Computed values

We ran r²SCAN on the (001) surface of LuHfTaN4 (Cmc21) and found that its surface energy is 1.72 J/m².
We ran r²SCAN on Pt2Ag3Zn4 (C2/m) and found that its interband ε2 (3 eV) is 6.6 and its interband ε2 (5 eV) is 5.4.
We ran r2SCAN+rVV10 on K3Gd(C2O4)3·3H2O (P-1) and found that its nearest neighbours (H–O) is 0.97 Å, its nearest neighbours (C–O) is 1.24 Å, its nearest neighbours (Gd–O) is 2.40 Å and its nearest neighbours (K–O) is 2.65 Å.
We ran r²SCAN on a (010)-oriented orthorhombic TlO$_{2}$H surface (Pmn2$_{1}$, #31) and found that its surface energy is 0.66 J/m².
We ran r2SCAN+rVV10 on the interface between CuZn(110) and La$_{2}$O$_{3}$(0001) (remark: this method failed a lab check: a work of adhesion's change between two substrates) and found that its work of separation is 0.81 J/m², its work of adhesion (at most twice the metal's surface energy) is 0.81 J/m² and its contact angle is 120 degrees.
We ran r2SCAN+rVV10 on Rh(111) on LaGaO3(100) (orthorhombic perovskite structure) (remark: this method failed a lab check: a work of adhesion's change between two substrates) and found that its work of separation is 1.57 J/m², its work of adhesion (at most twice the metal's surface energy) is 1.57 J/m² and its contact angle is 114 degrees.
When orthorhombic IrB (Cmcm, #63) is calculated with HSE06, the volume is 11.2 Å³ per atom.
We ran SCAN on TaTiSi2 (Pmc21) (2 + 2 superlattice) (remark: doubtful: it includes the strain energy of another functional's geometry) and found that its energy of formation is -0.58 eV per atom.
When tetragonal BiOF(001) on a cubic TiCoSb(100) substrate is calculated with r2SCAN+rVV10 with HSE06 band edges, the valence offset (film less substrate) is -2.94 eV.
We ran r2SCAN+rVV10 on orthorhombic MgSrBaAs$_{2}$ (Cmc2$_{1}$, #36) and found that its computed least direct gap slope with log volume is -3.54 eV and its hydrostatic bulk modulus is 38.6 GPa.
We ran PBEsol on monoclinic AgRh$_{2}$La$_{2}$ (P2/m, #10) (biaxial ε$_{∥}$ = +1.2%, (001) plane) (remark: doubtful: it relaxed to a cell whose proportions differ from the given one's by over 8%) and found that its computed band gap is 0.00 eV.
We ran r²SCAN on rhombohedral KZr$_{2}$As$_{3}$O$_{12}$ (R$\bar{3}$c, #167) and found that its bulk over shear modulus is 2.67, its longitudinal sound speed is 6.52 km/s, its transverse sound speed is 3.26 km/s, its mean sound speed is 3.66 km/s, its Debye temperature is 428 K and its minimum lattice thermal conductivity is 1.1 W/(m K).
When a sheet of HfSHBr is calculated with TASK (remark: doubtful), the ionization potential is 7.07 eV.
We ran rMS-RPBEl on trigonal PtCo$_{2}$ (P$\bar{3}$m1, #164) and found that its computed band gap is 0.00 eV.
When trigonal Sn$_{3}$VS$_{4}$Te$_{4}$ (P3m1, #156) is calculated with TPSS (remark: doubtful: it includes the strain energy of another functional's geometry), the energy of formation is -0.26 eV per atom.
When monoclinic SnAuCu$_{4}$ (C2, #5) is calculated with PET-OMAD-S (machine-learned potential), the transverse speed of sound in a polycrystal is 1.696 km/s and the elastic Debye temperature is 236.9 K.
We ran r2SCAN+rVV10 on BaPt4Sb6 (C2/c) and found that its energy of formation is -0.71 eV per atom.
When orthorhombic SbOF (Pbca, #61) is calculated with r2SCAN+rVV10, the mean Bader basin volume (Sb) is 19.6 Å³, the mean Bader basin volume (O) is 13.5 Å³ and the mean Bader basin volume (F) is 15.2 Å³.
When hexagonal MnBaSi$_{3}$O$_{9}$ (P$\bar{6}$c2, #188) is calculated with HSE06, the electronic permittivity is 3.19, the refractive index is 1.78, the birefringence is 0.048, the reflectance below the gap is 0.079 and the electronic polarisability is 18.2 Å³ per formula unit.
When tetragonal Ga$_{5}$AgRh$_{4}$ (P4/mmm, #123) is calculated with r²SCAN, the plasma frequency is 3.89 eV, the rms Fermi velocity is 4.81 ×10⁵ m/s, the resistivity times mean free path is 18.3 ×10⁻¹⁶ Ω m², the lowest plasma frequency is 3.79 eV, the highest plasma frequency is 3.94 eV and the resistivity times mean free path along best axis is 17.6 ×10⁻¹⁶ Ω m².
When Rb3CoAg2H9 (R-3m) is calculated with HSE06, the sizes of the largest moments within atomic spheres (Ag) is 0.14 μB, the sizes of the largest moments within atomic spheres (Co) is 0.12 μB and the sizes of the largest moments within atomic spheres (H) is 0.10 μB.
When orthorhombic Zn$_{6}$AuRh$_{5}$ (Immm, #71) is calculated with r²SCAN, the resistivity times mean free path along worst axis is 14.2 ×10⁻¹⁶ Ω m².
When a (11$\bar{2}$0)-oriented trigonal AlW$_{2}$ surface (P$\bar{3}$m1, #164) (13.3-Å-thick slab) is calculated with HSE06, the work function is 5.03 eV.
We ran rVV10 on a sheet of tetragonal Ta$_{2}$Se (P4/nmm, #129) (thickness 1 layer) and found that its cleavage energy is 0.61 J/m².
When monoclinic CrAuI$_{4}$ (C2/c, #15) is calculated with r2SCAN+U+rVV10, the volume is 39.6 Å³ per atom.
We ran HSE06 on tetragonal Au$_{2}$PbCl$_{8}$ (I422, #97) and found that its computed band gap is 2.23 eV.
We ran PET-OMat-S (machine-learned potential) on the (11-20) surface of LaPtPdIn (R3m) (9.2 Å film) and found that its surface energy is 0.93 J/m².
We ran r2SCAN+U on rhombohedral NiBiO$_{3}$ (R3, #146) and found that its net moment is 0.00 μB per atom.
When monoclinic GaAu$_{2}$Cu$_{2}$ (C2/c, #15) is calculated with r²SCAN, the shear modulus is 27.1 GPa, the Young's modulus is 76.5 GPa, the Poisson ratio is 0.41, the density is 13.4 g/cm³, the hydrostatic bulk modulus is 142 GPa and the universal anisotropy index is 1.3.
When rhombohedral Np$_{3}$NaK$_{3}$Se$_{8}$ (R$\bar{3}$m, #166) is calculated with r2SCAN+rVV10, the energy of formation is -1.56 eV per atom.
We ran r²SCAN on a (112)-oriented tetragonal ordered BeTe$_{0.5}$Se$_{0.5}$ surface (P$\bar{4}$m2, #115) (terminated by Be$_{2}$TeSe over Be$_{2}$TeSe, from the bulk band edges) and found that its surface ionization energy is 5.60 eV.
When HfZr3Cu2 (P4mm) is calculated with PET-OMAD-S (machine-learned potential), the lowest optical phonon at the zone centre (negative if imaginary) is 68.38 cm⁻¹.